First-principles data

We ran r2SCAN meta-GGA on Ca2Zn5Ge3 (P-4m2) and found that its dNN(Zn–Ge) is 2.47 Å, its smallest zinc–zinc separation d_min is 2.54 Å, its smallest germanium–germanium separation d_min is 2.60 Å and its dNN(Ca–Zn) is 3.23 Å. We ran r2SCAN meta-GGA on EuPdSbO6 (P-31c) and found that its dNN(Sb–O) is 1.99 Å, its dNN(Pd–O) is 2.00 Å and its dNN(Eu–O) is 2.35 Å. We ran r2SCAN meta-GGA on Ti4InN (Cmcm) and found that its dNN(Ti–N) is 2.03 Å and its dNN(Ti–In) is 2.91 Å. We ran r2SCAN+rVV10 on BaSc2P2 (I4/mmm) and found that its dNN(Sc–P) is 2.64 Å and its dNN(Ba–P) is 3.57 Å. When calcium ruthenium trioxide (CaRuO3) (R-3c) is calculated with r2SCAN meta-GGA, the dNN(Ru–O) is 1.98 Å and the dNN(Ca–O) is 2.29 Å. When Cu4S2Cl5 (P-1) is calculated with r2SCAN meta-GGA, the smallest sulfur–sulfur separation d_min is 2.04 Å and the dNN(Cu–Cl) is 2.22 Å. We ran r2SCAN meta-GGA on Ca2Au3ZnGa4 (P-4m2) and found that its dNN(Au–Ga) is 2.52 Å, its dNN(Zn–Ga) is 2.58 Å and its dNN(Ca–Ga) is 3.26 Å. When Sc3AuZn8 (R3m) is calculated with r2SCAN meta-GGA, the smallest zinc–zinc separation d_min is 2.55 Å, the dNN(Sc–Zn) is 2.95 Å and the dNN(Au–Zn) is 3.01 Å.